* Al$_4$Co$_2$Fe$_3$W (space group R$\bar{3}$m, #166): r2SCAN maximum magnetic moment on an individual atom 0.49 μB, magnetization 0.00 T
* CoFe3O6 (space group Cm): r²SCAN+U maximum magnetic moment on an individual atom 3.90 μB, energy advantage of parallel spin alignment over the best alternative arrangement -270.6 meV per magnetic atom